Calculated properties

r²SCAN gives Li2BeF4 [R-3] an entropy of lattice vibrations at 50 K of 8.4 J/(mol K), an entropy of lattice vibrations at 100 K of 30.8 J/(mol K), an entropy of lattice vibrations at 200 K of 80.5 J/(mol K), an entropy of lattice vibrations at 298 K of 125.3 J/(mol K), an entropy of lattice vibrations at 600 K of 226.8 J/(mol K) and an entropy of lattice vibrations at 1000 K of 310.8 J/(mol K). Experimentally, it has a standard entropy of 130.54 J/(mol K).

r²SCAN predicts that rhombohedral CaGe(BO₃)₂ [R3̄] has an entropy of lattice vibrations at 50 K of 4 J/(mol K), an entropy of lattice vibrations at 100 K of 24 J/(mol K), an entropy of lattice vibrations at 200 K of 78 J/(mol K), an entropy of lattice vibrations at 298 K of 131 J/(mol K), an entropy of lattice vibrations at 600 K of 259 J/(mol K) and an entropy of lattice vibrations at 1000 K of 372 J/(mol K).

r2SCAN+rVV10 gives BaGd2S4 [Pnma] an entropy of lattice vibrations at 50 K of 28.0 J/(mol K), an entropy of lattice vibrations at 100 K of 83.3 J/(mol K), an entropy of lattice vibrations at 200 K of 175.7 J/(mol K), an entropy of lattice vibrations at 298 K of 238.7 J/(mol K), an entropy of lattice vibrations at 600 K of 356.3 J/(mol K) and an entropy of lattice vibrations at 1000 K of 444.5 J/(mol K).

r2SCAN+rVV10 gives C7H7KO6S [P-1] an entropy of lattice vibrations at 50 K of 35 J/(mol K), an entropy of lattice vibrations at 100 K of 95 J/(mol K), an entropy of lattice vibrations at 200 K of 198 J/(mol K), an entropy of lattice vibrations at 298 K of 284 J/(mol K), an entropy of lattice vibrations at 600 K of 502 J/(mol K) and an entropy of lattice vibrations at 1000 K of 713 J/(mol K).

r²SCAN gives Ba2As2O5 [P21/c] an entropy of lattice vibrations at 50 K of 31.5 J/(mol K), an entropy of lattice vibrations at 100 K of 90.0 J/(mol K), an entropy of lattice vibrations at 200 K of 184.5 J/(mol K), an entropy of lattice vibrations at 298 K of 254.7 J/(mol K), an entropy of lattice vibrations at 600 K of 396.0 J/(mol K) and an entropy of lattice vibrations at 1000 K of 506.7 J/(mol K).

r²SCAN predicts that CaCuO2 [P4/mmm] has an entropy of lattice vibrations at 50 K of 3.2 J/(mol K), an entropy of lattice vibrations at 100 K of 18.8 J/(mol K), an entropy of lattice vibrations at 200 K of 56.0 J/(mol K), an entropy of lattice vibrations at 298 K of 86.4 J/(mol K), an entropy of lattice vibrations at 600 K of 149.6 J/(mol K) and an entropy of lattice vibrations at 1000 K of 198.8 J/(mol K).

r2SCAN+U predicts that monoclinic LaMnF₅ [C2/c] has an entropy of lattice vibrations at 50 K of 25.2 J/(mol K), an entropy of lattice vibrations at 100 K of 72.1 J/(mol K), an entropy of lattice vibrations at 200 K of 153.3 J/(mol K), an entropy of lattice vibrations at 298 K of 212.8 J/(mol K), an entropy of lattice vibrations at 600 K of 327.6 J/(mol K) and an entropy of lattice vibrations at 1000 K of 415.1 J/(mol K).

r²SCAN gives triclinic BaH₂SiP₄O₁₄ [P1̄] an entropy of lattice vibrations at 50 K of 26 J/(mol K), an entropy of lattice vibrations at 100 K of 81 J/(mol K), an entropy of lattice vibrations at 200 K of 202 J/(mol K), an entropy of lattice vibrations at 298 K of 312 J/(mol K), an entropy of lattice vibrations at 600 K of 579 J/(mol K) and an entropy of lattice vibrations at 1000 K of 821 J/(mol K).

r2SCAN+U predicts that trigonal Ag₂MnF₆ [P3̄] has an entropy of lattice vibrations at 50 K of 42.3 J/(mol K), an entropy of lattice vibrations at 100 K of 101.7 J/(mol K), an entropy of lattice vibrations at 200 K of 197.1 J/(mol K), an entropy of lattice vibrations at 298 K of 269.1 J/(mol K), an entropy of lattice vibrations at 600 K of 412.2 J/(mol K) and an entropy of lattice vibrations at 1000 K of 523.8 J/(mol K).

r²SCAN predicts that tetragonal EuRu₂Si₂ [I4/mmm] has an entropy of lattice vibrations at 50 K of 12.0 J/(mol K), an entropy of lattice vibrations at 100 K of 42.0 J/(mol K), an entropy of lattice vibrations at 200 K of 98.0 J/(mol K), an entropy of lattice vibrations at 298 K of 139.5 J/(mol K), an entropy of lattice vibrations at 600 K of 221.5 J/(mol K) and an entropy of lattice vibrations at 1000 K of 283.5 J/(mol K).

r²SCAN predicts that orthorhombic Zr₃AlN [Cmcm] has an entropy of lattice vibrations at 50 K of 6.0 J/(mol K), an entropy of lattice vibrations at 100 K of 31.0 J/(mol K), an entropy of lattice vibrations at 200 K of 83.5 J/(mol K), an entropy of lattice vibrations at 298 K of 124.0 J/(mol K), an entropy of lattice vibrations at 600 K of 204.5 J/(mol K) and an entropy of lattice vibrations at 1000 K of 267.0 J/(mol K).

r2SCAN+rVV10 predicts that tetragonal tungsten oxide tetrafluoride (WOF₄) [I4] has an entropy of lattice vibrations at 50 K of 18.0 J/(mol K), an entropy of lattice vibrations at 100 K of 48.6 J/(mol K), an entropy of lattice vibrations at 200 K of 102.6 J/(mol K), an entropy of lattice vibrations at 298 K of 144.6 J/(mol K), an entropy of lattice vibrations at 600 K of 233.4 J/(mol K) and an entropy of lattice vibrations at 1000 K of 306.0 J/(mol K). Measurements on WOF4 (C2/m) find a standard entropy of 175.6 J/(mol K) (298 K).

r²SCAN gives monoclinic dilithium peroxide (Li₂O₂) [C2/m] an entropy of lattice vibrations at 50 K of 1.2 J/(mol K), an entropy of lattice vibrations at 100 K of 8.8 J/(mol K), an entropy of lattice vibrations at 200 K of 33.6 J/(mol K), an entropy of lattice vibrations at 298 K of 58.8 J/(mol K), an entropy of lattice vibrations at 600 K of 116.4 J/(mol K) and an entropy of lattice vibrations at 1000 K of 164.4 J/(mol K). When Li2O2 (P63/mmc) is measured, the standard entropy is 56.48 J/(mol K) (298 K).

r²SCAN predicts that monoclinic Na₂Tm₂B₂TeO₁₀ [P2₁/c] has an entropy of lattice vibrations at 50 K of 20 J/(mol K), an entropy of lattice vibrations at 100 K of 78 J/(mol K), an entropy of lattice vibrations at 200 K of 204 J/(mol K), an entropy of lattice vibrations at 298 K of 311 J/(mol K), an entropy of lattice vibrations at 600 K of 547 J/(mol K) and an entropy of lattice vibrations at 1000 K of 748 J/(mol K).

r2SCAN+U predicts that double perovskite Ba2MnWO6 [Fm-3m] has an entropy of lattice vibrations at 50 K of 22 J/(mol K), an entropy of lattice vibrations at 100 K of 76 J/(mol K), an entropy of lattice vibrations at 200 K of 174 J/(mol K), an entropy of lattice vibrations at 298 K of 250 J/(mol K), an entropy of lattice vibrations at 600 K of 405 J/(mol K) and an entropy of lattice vibrations at 1000 K of 528 J/(mol K).

r²SCAN predicts that monoclinic SrBON [P2₁/c] has an entropy of lattice vibrations at 50 K of 5.2 J/(mol K), an entropy of lattice vibrations at 100 K of 19.2 J/(mol K), an entropy of lattice vibrations at 200 K of 46.8 J/(mol K), an entropy of lattice vibrations at 298 K of 69.2 J/(mol K), an entropy of lattice vibrations at 600 K of 121.2 J/(mol K) and an entropy of lattice vibrations at 1000 K of 166.8 J/(mol K).

r²SCAN predicts that orthorhombic Sr₂BN₂Cl [Pnma] has an entropy of lattice vibrations at 50 K of 16.2 J/(mol K), an entropy of lattice vibrations at 100 K of 51.0 J/(mol K), an entropy of lattice vibrations at 200 K of 112.2 J/(mol K), an entropy of lattice vibrations at 298 K of 156.6 J/(mol K), an entropy of lattice vibrations at 600 K of 246.0 J/(mol K) and an entropy of lattice vibrations at 1000 K of 317.4 J/(mol K).

r2SCAN+rVV10 predicts that orthorhombic BaSr₂S₃ [Immm] has an entropy of lattice vibrations at 50 K of 22.8 J/(mol K), an entropy of lattice vibrations at 100 K of 75.0 J/(mol K), an entropy of lattice vibrations at 200 K of 158.4 J/(mol K), an entropy of lattice vibrations at 298 K of 213.6 J/(mol K), an entropy of lattice vibrations at 600 K of 315.6 J/(mol K) and an entropy of lattice vibrations at 1000 K of 391.2 J/(mol K).

r²SCAN predicts that tetragonal Ti₄CoBi₂ [I4/mcm] has an entropy of lattice vibrations at 50 K of 28.0 J/(mol K), an entropy of lattice vibrations at 100 K of 86.8 J/(mol K), an entropy of lattice vibrations at 200 K of 182.0 J/(mol K), an entropy of lattice vibrations at 298 K of 246.4 J/(mol K), an entropy of lattice vibrations at 600 K of 364.7 J/(mol K) and an entropy of lattice vibrations at 1000 K of 452.9 J/(mol K).

r²SCAN predicts that monoclinic LaAuO₃ [P2₁/m] has an entropy of lattice vibrations at 50 K of 12.5 J/(mol K), an entropy of lattice vibrations at 100 K of 36.5 J/(mol K), an entropy of lattice vibrations at 200 K of 82.0 J/(mol K), an entropy of lattice vibrations at 298 K of 119.0 J/(mol K), an entropy of lattice vibrations at 600 K of 196.0 J/(mol K) and an entropy of lattice vibrations at 1000 K of 257.5 J/(mol K).

r2SCAN+U gives rhombohedral Ba₂La₂CoTe₂O₁₂ [R3̄] an entropy of lattice vibrations at 50 K of 38 J/(mol K), an entropy of lattice vibrations at 100 K of 125 J/(mol K), an entropy of lattice vibrations at 200 K of 296 J/(mol K), an entropy of lattice vibrations at 298 K of 433 J/(mol K), an entropy of lattice vibrations at 600 K of 724 J/(mol K) and an entropy of lattice vibrations at 1000 K of 956 J/(mol K).

r²SCAN predicts that cubic MnPtSb [F4̄3m] has an entropy of lattice vibrations at 50 K of 14.1 J/(mol K), an entropy of lattice vibrations at 100 K of 42.3 J/(mol K), an entropy of lattice vibrations at 200 K of 85.5 J/(mol K), an entropy of lattice vibrations at 298 K of 113.7 J/(mol K), an entropy of lattice vibrations at 600 K of 164.7 J/(mol K) and an entropy of lattice vibrations at 1000 K of 202.8 J/(mol K).

r2SCAN+U predicts that rhombohedral KCr₃(SO₄)₂(OH)₆ [R3̄m] has an entropy of lattice vibrations at 50 K of 18 J/(mol K), an entropy of lattice vibrations at 100 K of 78 J/(mol K), an entropy of lattice vibrations at 200 K of 218 J/(mol K), an entropy of lattice vibrations at 298 K of 351 J/(mol K), an entropy of lattice vibrations at 600 K of 666 J/(mol K) and an entropy of lattice vibrations at 1000 K of 944 J/(mol K).

r2SCAN+rVV10 gives orthorhombic AuPClF₃ [Pnma] an entropy of lattice vibrations at 50 K of 36.6 J/(mol K), an entropy of lattice vibrations at 100 K of 78.6 J/(mol K), an entropy of lattice vibrations at 200 K of 141.0 J/(mol K), an entropy of lattice vibrations at 298 K of 185.4 J/(mol K), an entropy of lattice vibrations at 600 K of 276.0 J/(mol K) and an entropy of lattice vibrations at 1000 K of 348.6 J/(mol K).

r²SCAN predicts that tetragonal RbAuO [I4/mmm] has an entropy of lattice vibrations at 50 K of 23.1 J/(mol K), an entropy of lattice vibrations at 100 K of 51.9 J/(mol K), an entropy of lattice vibrations at 200 K of 89.4 J/(mol K), an entropy of lattice vibrations at 298 K of 114.9 J/(mol K), an entropy of lattice vibrations at 600 K of 163.8 J/(mol K) and an entropy of lattice vibrations at 1000 K of 201.3 J/(mol K).

r²SCAN gives YBiO3 [R-3] an entropy of lattice vibrations at 50 K of 13.0 J/(mol K), an entropy of lattice vibrations at 100 K of 38.5 J/(mol K), an entropy of lattice vibrations at 200 K of 88.5 J/(mol K), an entropy of lattice vibrations at 298 K of 127.5 J/(mol K), an entropy of lattice vibrations at 600 K of 207.0 J/(mol K) and an entropy of lattice vibrations at 1000 K of 269.0 J/(mol K).

r²SCAN predicts that SmAsO4 [I41/amd] has an entropy of lattice vibrations at 50 K of 7.8 J/(mol K), an entropy of lattice vibrations at 100 K of 31.2 J/(mol K), an entropy of lattice vibrations at 200 K of 80.4 J/(mol K), an entropy of lattice vibrations at 298 K of 120.6 J/(mol K), an entropy of lattice vibrations at 600 K of 207.6 J/(mol K) and an entropy of lattice vibrations at 1000 K of 279.6 J/(mol K).

r²SCAN gives tetragonal ordered Mg₀.₅Cd₀.₂₅Zn₀.₂₅O [I4̄2m] an entropy of lattice vibrations at 50 K of 3.2 J/(mol K), an entropy of lattice vibrations at 100 K of 10.4 J/(mol K), an entropy of lattice vibrations at 200 K of 26.0 J/(mol K), an entropy of lattice vibrations at 298 K of 40.0 J/(mol K), an entropy of lattice vibrations at 600 K of 70.2 J/(mol K) and an entropy of lattice vibrations at 1000 K of 94.6 J/(mol K).

r2SCAN+rVV10 gives BaRuCl6 [C2/c] an entropy of lattice vibrations at 50 K of 42.4 J/(mol K), an entropy of lattice vibrations at 100 K of 107.2 J/(mol K), an entropy of lattice vibrations at 200 K of 211.2 J/(mol K), an entropy of lattice vibrations at 298 K of 282.4 J/(mol K), an entropy of lattice vibrations at 600 K of 416.8 J/(mol K) and an entropy of lattice vibrations at 1000 K of 517.6 J/(mol K).

r²SCAN gives tetragonal Ca₄BiPO [I4mm] an entropy of lattice vibrations at 50 K of 25.2 J/(mol K), an entropy of lattice vibrations at 100 K of 77.7 J/(mol K), an entropy of lattice vibrations at 200 K of 165.2 J/(mol K), an entropy of lattice vibrations at 298 K of 226.1 J/(mol K), an entropy of lattice vibrations at 600 K of 343.0 J/(mol K) and an entropy of lattice vibrations at 1000 K of 430.5 J/(mol K).

r²SCAN predicts that tetragonal HfNi₄P₂ [P4₂/mnm] has an entropy of lattice vibrations at 50 K of 12.6 J/(mol K), an entropy of lattice vibrations at 100 K of 52.5 J/(mol K), an entropy of lattice vibrations at 200 K of 131.6 J/(mol K), an entropy of lattice vibrations at 298 K of 190.4 J/(mol K), an entropy of lattice vibrations at 600 K of 305.2 J/(mol K) and an entropy of lattice vibrations at 1000 K of 392.7 J/(mol K).

r²SCAN predicts that SrLaON [Pmma] has an entropy of lattice vibrations at 50 K of 10.4 J/(mol K), an entropy of lattice vibrations at 100 K of 34.0 J/(mol K), an entropy of lattice vibrations at 200 K of 78.8 J/(mol K), an entropy of lattice vibrations at 298 K of 112.0 J/(mol K), an entropy of lattice vibrations at 600 K of 177.6 J/(mol K) and an entropy of lattice vibrations at 1000 K of 227.2 J/(mol K).